compound, space group, theory, volume of the unit cell [Å³], number of atoms in the cell
monoclinic IrNiGeSi, Pm, DFT-PBEsol, 109.2, 8